DFT results

With r2SCAN meta-GGA, we obtain for Cu$_3$GeLa (space group #63) a convex hull distance ΔE$_{hull}$ of 96 meV atom⁻¹, an atomization energy per atom of 4.25 eV per atom, a density of states at the Fermi level of 0.43 per eV per atom, a bare Sommerfeld coefficient of 5.05 mJ/(mol K²) and a mass density of 7.56 g/cc.